First-principles data

- MgSnAsP (I212121), Cr on Sn's site: r2SCAN+rVV10 with HSE06 band edges 300 K emission peak width (FWHM) for capture of a VBM hole by the -1 charge state 0.23 eV
- CsYCdSe3 (Cmcm), V_Se, 8f site at (0, 0.38, 0.54): r2SCAN+rVV10 with HSE06 band edges (remark: further charges may be stable) emission linewidth at room temperature for electron capture by the +1 charge state 0.45 eV
- CaIn2O4 (Fd-3m), V_O: r2SCAN with HSE06 band edges (remark: further charges may be stable) 300 K emission peak width (FWHM) for capture of a VBM hole by the +1 charge state 0.52 eV
- PtSi3P2 (P1), O_P, Wyckoff site 1a, x = 0.94, y = 0.56, z = 0.6: r2SCAN with HSE06 band edges 300 K emission peak width (FWHM) for capture of a VBM hole by the 0 charge state 0.26 eV
- Ba2YAlSe5 (P-1), Y_Al: r2SCAN+rVV10 with HSE06 band edges emission linewidth at room temperature for electron capture by the +1 charge state 0.48 eV
- Na2HfSi2O7 (P-1), N_O, crystallographic site 2i, (x, y, z) = (0.22, 0.61, 0.83): r2SCAN with HSE06 band edges (remark: further charges may be stable) emission linewidth at room temperature for electron capture by the 0 charge state 0.85 eV
- KNb3O8 (Cmcm), Hf_Nb, direct coordinates 0 0.76 0.25, Wyckoff symbol 4c: r2SCAN with HSE06 band edges emission linewidth at room temperature for electron capture by the 0 charge state 0.68 eV
- α-PbO2-type GeO2 (Pbcn), V_O: r2SCAN with HSE06 band edges (remark: further charges may be stable) 300 K emission peak width (FWHM) for capture of a VBM hole by the 0 charge state 0.70 eV
- ordered CuAlTe0.5Se1.5 (C2), F_Se, direct coordinates 0.25 0.26 0.75, Wyckoff symbol 4c: r2SCAN with HSE06 band edges 300 K emission peak width (FWHM) for capture of a VBM hole by the -1 charge state 0.30 eV
- Na3NdSc2Te6 (C2/m), Zr_Sc: r2SCAN+rVV10 with HSE06 band edges 300 K emission peak width (FWHM) for capture of a VBM hole by the 0 charge state 0.26 eV
- BeGeN2 (Pna21), Cr_Ge: r2SCAN with HSE06 band edges 300 K emission peak width (FWHM) for capture of a VBM hole by the -1 charge state 0.61 eV
- Sr-hardystonite (Sr2ZnSi2O7), F_O, atomic position 4e: 0.36, 0.86, 0.74: r2SCAN with HSE06 band edges 300 K emission peak width (FWHM) for capture of a VBM hole by the -1 charge state 0.83 eV
- MgO2 (Pa-3), V_Mg: r2SCAN with HSE06 band edges (remark: further charges may be stable) emission linewidth at room temperature for electron capture by the -1 charge state 0.52 eV
- LiMg2InSe4 (Pmn21), Li_Mg: r2SCAN+rVV10 with HSE06 band edges emission linewidth at room temperature for electron capture by the 0 charge state 0.42 eV
- ordered BeSnAs1.5P0.5 (C2), V_P: r2SCAN with HSE06 band edges 300 K emission peak width (FWHM) for capture of a VBM hole by the -1 charge state 0.23 eV
- Ca2TiSnSi2O10 (P-1), Li_Ca: r2SCAN with HSE06 band edges emission linewidth at room temperature for electron capture by the 0 charge state 0.79 eV
- MgHfMoO6 (P42nm), O vacancy, site 4c at 0.21 0.21 0.17: r2SCAN with HSE06 band edges (remark: further charges may be stable) 300 K emission peak width (FWHM) for capture of a VBM hole by the +1 charge state 0.65 eV
- SiSe2 (P21/c), B_Si, atomic position 4e: 0.36, 0.2, 0.36: r2SCAN+rVV10 with HSE06 band edges emission linewidth at room temperature for electron capture by the 0 charge state 0.40 eV
- AlSiO3 (P-31m), F_O: r2SCAN with HSE06 band edges 300 K emission peak width (FWHM) for capture of a VBM hole by the 0 charge state 0.89 eV
- Na2Ca3Si6O16 (P-1), Al_Si, crystallographic site 2i, (x, y, z) = (0.11, 0.9, 0.86): r2SCAN with HSE06 band edges (remark: further charges may be stable) emission linewidth at room temperature for electron capture by the 0 charge state 0.78 eV
- Se2S (C2), P_S: r2SCAN+rVV10 with HSE06 band edges emission linewidth at room temperature for electron capture by the 0 charge state 0.23 eV
- Ba2SrWO6 (R-3), H_i: r2SCAN with HSE06 band edges 300 K emission peak width (FWHM) for capture of a VBM hole by the 0 charge state 0.68 eV
- 2H-YCuO2 (P63/mmc), interstitial O: r2SCAN with HSE06 band edges (remark: further charges may be stable) emission linewidth at room temperature for electron capture by the 0 charge state 0.44 eV
- monoclinic ZrO2 (P21/c), Sn on Zr's site: r2SCAN with HSE06 band edges (remark: further charges may be stable) 300 K emission peak width (FWHM) for capture of a VBM hole by the -2 charge state 0.63 eV
- cristobalite-type BAsO4 (I-4), V_O: r2SCAN with HSE06 band edges (remark: further charges may be stable) emission linewidth at room temperature for electron capture by the +1 charge state 0.79 eV
- ordered ZnSiAs1.5P0.5 (C2), Co_Zn: r2SCAN with HSE06 band edges 300 K emission peak width (FWHM) for capture of a VBM hole by the -1 charge state 0.22 eV
- In2TeSe2 (I41md), N_Se: r2SCAN+rVV10 with HSE06 band edges emission linewidth at room temperature for electron capture by the 0 charge state 0.42 eV
- SrV2O6 (C2/m), Si_V: r2SCAN with HSE06 band edges (remark: The perfect crystal gains by a distortion that a defect or a carrier set off in another calculation, so it is probably unstable at 0 K, and these numbers are for the undistorted form) emission linewidth at room temperature for electron capture by the 0 charge state 0.63 eV
- MgB9N (R-3m), C_N: r2SCAN with HSE06 band edges 300 K emission peak width (FWHM) for capture of a VBM hole by the -1 charge state 0.46 eV
- calcium ferrite-type MgAl2O4 (Pnma), Mg_i: r2SCAN with HSE06 band edges (remark: further charges may be stable) 300 K emission peak width (FWHM) for capture of a VBM hole by the +1 charge state 0.88 eV
- Bi4Ge3O12 (I-43d), V_O: r2SCAN with HSE06 band edges (remark: further charges may be stable) emission linewidth at room temperature for electron capture by the +2 charge state 0.73 eV
- huntite-type HoAl3(BO3)4, Mg_Al: r2SCAN with HSE06 band edges (remark: further charges may be stable) emission linewidth at room temperature for electron capture by the 0 charge state 0.91 eV